Calculated properties

formula & space group & case & method & remark & result \\
\hline
AgNaK$_{2}$F$_{4}$ & P2/m, monoclinic & - & DFT-r2SCAN & - & effective hole mass 4° away from the [10$\bar{1}$] direction 8.6 m_e; hole mass along the b-axis 16 m_e \\
copper(I) antimonide (Cu$_{3}$Sb) & I4/mmm, tetragonal & same cell size and shape as Ni$_{3}$Sb & MS-PBEl & - & density of states within about 0.2 eV of the Fermi energy 0.344 states/eV per atom; mean carrier speed at the Fermi energy 8.615 10⁵ m/s \\
WZn$_{2}$CaN$_{4}$ & Pmn2$_{1}$, orthorhombic & - & DFT-r2SCAN & signs depend on the cell's orientation & ionic contribution to the clamped EO tensor element r$_{13}$ -0.82 pm/V; ionic contribution to the clamped EO tensor element r$_{33}$ 0.77 pm/V; ionic contribution to the clamped EO tensor element r$_{51}$ -0.57 pm/V; ionic contribution to the clamped EO tensor element r$_{42}$ -0.08 pm/V; ionic contribution to the clamped EO tensor element r$_{23}$ 0.11 pm/V \\
Ca3Au2Zn & Pnma & - & DFT-r2SCAN & - & product of resistivity and electron mean free path along the least favourable axis 38.2 ×10⁻¹⁶ Ω m² \\
GaMgI$_{3}$ & Pnma, orthorhombic & neutral vacancy on the Ga sublattice (V$_{\mathrm{Ga}}$), μ_Ga at the Ga-rich limit & DFT-r2SCAN & - & formation enthalpy 0.74 eV \\
Ti$_{4}$Ge$_{3}$Si & P2$_{1}$/m, monoclinic & (014) facet & DFT-r2SCAN & - & adsorption energy of intact N$_{2}$ (r²SCAN) -0.58 eV \\
CH$_{4}$P$_{2}$O & P$\bar{4}$2$_{1}$m, tetragonal & at p = 3 GPa & HSE06+D3(BJ) & - & computed energy gap 2.25 eV \\
sillenite FeBi$_{25}$O$_{40}$ & P23, cubic & (111) facet & r²SCAN+U & may be polar & E$_{surf}$ 0.57 J/m2 \\
CuCa$_{2}$LiSeS$_{2}$ & R3m, rhombohedral & - & DFT-r2SCAN & - & cell volume per atom 20.1 Å3/atom \\
Sn$_{2}$Au$_{15}$Ba$_{2}$ & R$\bar{3}$m, rhombohedral & - & DFT-r2SCAN & - & CIELAB lightness L* 80; a* value 6; b* value 7; CIE 1976 a,b chroma 9 \\
SnFr$_{2}$P$_{2}$ & Ibam, orthorhombic & - & r²SCAN+rVV10 & - & cell volume per atom 38.1 Å3/atom \\
chromium diselenide (CrSe$_{2}$) & R3m, rhombohedral & - & r²SCAN+rVV10 & - & V$_{zz}$(Cr) -4.29 ×10²¹ V/m²; electric field gradient asymmetry η at the chromium nucleus 0.72; magnitude of C$_{Q}$(Cr) 15.6 MHz; highest Cr NQR frequency 8.43 MHz \\
ZnSnPb$_{5}$S$_{7}$ & R3m, rhombohedral & - & DFT-r2SCAN & - & cell volume per atom 25.0 Å3/atom \\
Zn$_{3}$CuIr$_{2}$ & P2/m, monoclinic & - & DFT-r2SCAN & - & incompressibility 192 GPa \\
TaBO4 & I41/amd & temperature: 300 & DFT-HSE06 & - & BTE-predicted c-direction phonon thermal conductivity κ$_{ph}$ at room temperature in HSE06 55.80 W/(m K) \\
AsOF & P2$_{1}$, monoclinic & - & DFT-HSE06 & - & computed energy gap 5.43 eV \\
Mg2PdSi2 & C2/m & - & DFT-r2SCAN & - & distance between nearest silicon atoms 2.34 Å; NN Pd–Si separation 2.41 Å; NN Mg–Si separation 2.77 Å \\
InAsO4 & Pnma & - & DFT-r2SCAN & - & formation energy relative to the convex hull 7 meV per atom; cohesive energy (E$_{coh}$) 4.36 eV/atom; crystallographic density D$_{x}$ 5.25 g/cm^3 \\
BaSeF & C2/m, monoclinic & calculated at 300 K & r²SCAN+rVV10 & - & cubic force at classical thermal amplitudes (% of harmonic) 22; four-phonon scattering as a percentage of all scattering of heat-carrying phonons 11; percentage contribution of tunneling to thermal conductivity 4 \\
tin sesquiselenide (Sn$_{2}$Se$_{3}$) & P$\bar{3}$m1, trigonal & - & DFT-r2SCAN & - & T$_{c}$ (μ* = 0.10) 3.6 K; T$_{c}$ (μ* = 0.16) 1.9 K \\
V$_{2}$MgAg$_{2}$BaO$_{8}$ & P$\bar{3}$, trigonal & vacancy on the Ag sublattice (v$_{\mathrm{Ag}}$) & r²SCAN with HSE06 band edges & further charges may be stable & (0/-) charge transition level above the VBM 0.93 eV; (0/-) charge transition level below the CBM 3.49 eV \\
ReNa$_{2}$KCs$_{2}$O$_{6}$ & C2/m, monoclinic & - & DFT-r2SCAN & - & E$_{f}$ -1.79 eV/atom \\
CuLa$_{2}$NaS$_{4}$ & Cmcm, orthorhombic & - & r²SCAN+rVV10 shifted to the HSE06 gap & - & computed absorption onset relative to the band gap 0.29 eV; direct optical absorption onset E$_{onset}$ at 10 μm⁻¹ 3.55 eV; α at 589 nm (direct transitions only) 0.00 per μm; ideal solar cell efficiency η (thickness L = 0.5 μm, direct absorption) 11.4 % \\
NiTi$_{2}$P$_{5}$ & Pnma, orthorhombic & (101) facet, terminated by Ni over 2 P & DFT-r2SCAN & - & outward relaxation of surface Ni atoms relative to the slab center -0.36 Å \\
Ag$_{2}$TeF$_{6}$ & P4$_{2}$/mnm, tetragonal & - & DFT-r2SCAN & - & effective mass of electrons 1.60 m_e \\
TaLuSr$_{2}$S$_{6}$ & P2$_{1}$/c, monoclinic & (011) facet & DFT-r2SCAN & - & E$_{vac}$ − E$_{VBM}$ 5.88 eV \\
Ga$_{2}$Pt$_{2}$MgY & P$\bar{3}$m1, trigonal & - & DFT-r2SCAN & - & V$_{zz}$(Y) -2.92 ×10²¹ V/m²; electric field gradient asymmetry η at the yttrium nucleus 0.00; V$_{zz}$(Mg) 0.09 ×10²¹ V/m²; electric field gradient asymmetry η at the magnesium nucleus 0.00; magnitude of C$_{Q}$(Mg) 0.428 MHz; highest Mg NQR frequency 0.128 MHz \\
PuHo$_{3}$Tl$_{4}$S$_{8}$ & R$\bar{3}$m, rhombohedral & - & r²SCAN+rVV10 & - & NN Ho–S separation 2.73 Å; NN Pu–S separation 2.78 Å; NN Tl–S separation 3.18 Å \\
tetragonal V$_{3}$B$_{2}$(201) grown on tetragonal InGaP$_{2}$(112) [zincblende (110)] & - & - & r²SCAN+rVV10 & - & minimum distance across the interface d$_{min}$ 1.96 Å; interface dipole potential 0.21 eV \\
InZnZr$_{2}$ & P4/mmm, tetragonal & - & DFT-r2SCAN & - & CIELAB lightness L* 74; a* value -1; b* value -1; CIE 1976 a,b chroma 2 \\
Zr2VS4Te2 & Cm & - & DFT (LDA) & - & density of states within about 0.2 eV of the Fermi energy 0.563 states/eV per atom; spin polarisation near the Fermi level 63.24 %; largest single-site spin moment (m$_{max}$) 1.013 μ_B \\
Al$_{3}$P$_{2}$Sb & I$\bar{4}$m2, tetragonal & uniaxial strain ε = +2% along [001] & DFT-HSE06 & - & computed E$_{g}$^dir 1.857 eV \\